DFT results

Calculations on NpPt in Cmcm (+2% biaxial strain in the (001) plane) with DFT (PBEsol) yield a longest distance from Pt to its first shell of neighbours of 3.138 Å and a strain normal to the (001) plane of -2.976 %.